First-principles data

HSE06, on the structure from r2SCAN+U, of the electrons alone, at long wavelengths run on cubic TiV2O4 in Fd-3m finished: HSE06 refractive index = 2.441, HSE06-calculated refractive-index anisotropy Δn = 0.000